Simulation summary

When Cs2NiVS4 [C2/c] is calculated with r2SCAN+rVV10, the Curie–Weiss temperature is -14 K. We ran r²SCAN on Si as a dilute alloying solute in hexagonal Mo9 Se11 [P6₃/m] (remark: it replaces Se) and found that its heat of solution ΔH_sol at the solubility limit is 2.23 eV and its solute-induced volume change is -1.6 Å³ per solute atom. When CuMgInTe3 [Cm] is calculated with r2SCAN+rVV10 shifted to the HSE06 gap, the computed absorption onset relative to the band gap is 0.12 eV, the threshold energy for direct absorption of 10 per micrometer is 2.17 eV, the direct optical absorption coefficient α at λ = 589 nm is 9.3 per μm and the ideal PCE at 0.5 μm absorber thickness (direct transitions only) is 28.9 %. When Ga in place of Si at the interface of WSi2(110) on Si(001) (1.12×10¹⁴ per cm²) is calculated with HSE (remark: an idealized interface; the same calculation in r2SCAN failed its lab check), the ΔE vs. main interface site (Si site, Si interior) is 1.36 eV, the dopant energy on the Si lattice site in the third Si atomic layer from the interface, relative to the primary interface site is 0.69 eV, the energy with respect to the main interfacial site when replacing silicon in the first atomic layer of WSi₂ is 0.00 eV and the substitutional impurity energy on the silicon site in the bulk region of WSi₂, referenced to the principal interface site is 0.95 eV. When orthorhombic yttrium orthotantalate [Cmc2₁] (-3% strain applied along the [001] axis) is calculated with HSE06+BSE, the lowest direct exciton binding energy is 0.556 eV, the E_X (lowest bright state) is 4.768 eV and the refractive index at 589 nm including excitonic effects is 2.222. When MgNi6Al3 [P21/m] is calculated with r²SCAN, the single-crystal elastic constant C44 is 80.0 GPa, the single-crystal elastic constant C55 is 49.4 GPa, the single-crystal elastic constant C66 is 107 GPa, the single-crystal elastic constant C15 is -52.3 GPa, the single-crystal elastic constant C25 is 22.8 GPa and the single-crystal elastic constant C35 is 21.5 GPa. We ran r²SCAN on trigonal ordered AuGa₀.₅Al₀.₅O₂ [P3̄m1] and found that its crystallographic density D_x is 9.93 g/cm³, its energy above the convex hull of competing phases is 13 meV atom⁻¹ and its cohesive energy E_c is 4.75 eV/atom. When cubic Ag3 Ta1 Te4 [P4̄3m] is calculated with r2SCAN+rVV10, the ratio of bulk modulus to shear modulus is 2.13, the longitudinal sound velocity is 2.36 km s⁻¹, the shear wave velocity is 1.27 km s⁻¹, the average sound velocity is 1.41 km s⁻¹, the Debye temp. is 133 K and the lower limit of lattice thermal conductivity is 0.27 W m⁻¹ K⁻¹. When trigonal Rh1 Sb2 Sc1 [P3̄m1] is calculated with r²SCAN (remark: metallic, and in good metals electrons carry most of the heat), the ratio of bulk modulus to shear modulus is 2.13, the longitudinal sound velocity is 4.80 km s⁻¹, the shear wave velocity is 2.58 km s⁻¹, the average sound velocity is 2.88 km s⁻¹, the Debye temp. is 305 K and the lower limit of lattice thermal conductivity is 0.70 W m⁻¹ K⁻¹. We ran r²SCAN on monoclinic Gd2 O1 S2 [P2₁/c] (300 K) and found that its phononic part of the thermal conductivity for heat flow along the crystallographic a axis is 3.2 W m⁻¹ K⁻¹, its lattice thermal conductivity along the b axis is 4.1 W m⁻¹ K⁻¹ and its c-axis lattice thermal conductivity is 3.5 W m⁻¹ K⁻¹. When hexagonal In1 N3 Zr4 [P6₃/mmc] is calculated with r²SCAN, the rigidity modulus is 112 GPa and the Young's modulus is 280 GPa. We ran r²SCAN on tetragonal In1 Ni5 P1 [P4/mmm] and found that its formation energy is -0.33 eV/atom. We ran HSE06+BSE on orthorhombic ordered BaHf₀.₅Zr₀.₅F₆ [C222] (+1.5% biaxial strain in (100), no Poisson relaxation) and found that its lowest direct exciton binding energy is 2.486 eV, its E_X (lowest bright state) is 7.234 eV and its refractive index at 589 nm including excitonic effects is 1.615. When cubic Pd1 Pt1 Sr2 [Fm3̄m] is calculated with r²SCAN, the Sr–Pd nearest-neighbor distance is 3.18 Å and the Sr–Pt nearest-neighbor distance is 3.18 Å. When rhombohedral Hf3 Rh4 Y1 [R3̄m] is calculated with r²SCAN, the Fermi-level density of states is 0.44 per eV per atom. When cubic zinc disulfide [Pa3̄] is calculated with r²SCAN, the ratio of bulk modulus to shear modulus is 1.98, the longitudinal sound velocity is 5.75 km s⁻¹, the shear wave velocity is 3.16 km s⁻¹, the average sound velocity is 3.53 km s⁻¹, the Debye temp. is 404 K and the lower limit of lattice thermal conductivity is 1.0 W m⁻¹ K⁻¹. We ran r²SCAN on monoclinic Al3 Ca1 O7 Y1 [P2₁] and found that its band gap pressure coefficient is 26.7 meV/GPa, its computed change in band gap per unit volumetric strain is -3.27 eV, its computed rate of change of the minimum vertical gap with the natural logarithm of volume is -2.66 eV and its bulk modulus is 123 GPa. We ran HSE06+SOC on electrons in BaCaAl4O8 [Imm2] and found that its S at carrier concentration 1e+18 cm⁻³ and T = 300 K is -378 μV/K, its S at carrier concentration 1e+19 cm⁻³ and T = 300 K is -190 μV/K and its S at carrier concentration 1e+20 cm⁻³ and T = 300 K is -58 μV/K. We ran r²SCAN on tetragonal hafnium germanate [I4₁/amd] and found that its Hf-site V_zz is 19.8 ×10²¹ V/m², its quadrupole asymmetry parameter for hafnium is 0.00, its Hf NQCC (absolute value) is 1611 MHz, its maximum hafnium nuclear quadrupole resonance (NQR) frequency is 345 MHz, its Ge-site V_zz is -7.09 ×10²¹ V/m² and its quadrupole asymmetry parameter for germanium is 0.00. When B₇N₃₄Si₅₉ glass (ρ = 2.603 g/cm³) is calculated with r2SCAN+rVV10 (remark: a learned potential made the glass), the Young's modulus is 165 GPa, the mean coordination number ⟨r⟩ is 3.57, the mean bond length is 1.973 Å, the formation energy relative to the pure elements is -0.464 eV/atom and the hydrostatic pressure P is 0.22 GPa. We ran HSE on trigonal yttrium oxyselenide [P3̄m1] (temperature: 300) and found that its lattice thermal conductivity along the c axis at 300 K (BTE, HSE06) is 12.87 W m⁻¹ K⁻¹. We ran r²SCAN on tetragonal Ga4 Rh5 Sn1 [P4/mmm] and found that its number of electrons in occupied 4d states per Rh atom is 8.4, its E_F-referenced center of mass of the occupied Rh 4d partial DOS is -3.09 eV, its number of electrons in occupied 4s states per Ga atom is 1.0, its E_F-referenced center of mass of the occupied Ga 4s partial DOS is -8.17 eV, its number of electrons in occupied 4p states per Ga atom is 2.0 and its E_F-referenced center of mass of the occupied Ga 4p partial DOS is -4.84 eV. In the lab, MgGeP2 (sphalerite, F-43m) shows a density of 2.92 g/cm³ (298 K, X-ray). When MgGeP2 [P-4m2] is calculated with r²SCAN, the rigidity modulus is 34.0 GPa, the Young's modulus is 88.0 GPa, the Poisson ratio is 0.29, the crystallographic density D_x is 3.00 g/cm³, the bulk modulus is 71.2 GPa and the universal anisotropy index A^U is 1.1. We ran r²SCAN on tetragonal Ca4 Y1 Zn5 [P4/mmm] and found that its ε_2 at 0.5 eV excluding the intraband (Drude) term is 56, its ε_2 at 0.75 eV excluding the intraband (Drude) term is 23, its ε_2 at 1 eV excluding the intraband (Drude) term is 13, its ε_2 at 1.25 eV excluding the intraband (Drude) term is 10, its ε_2 at 1.5 eV excluding the intraband (Drude) term is 8.5 and its ε_2 at 2 eV excluding the intraband (Drude) term is 8.3.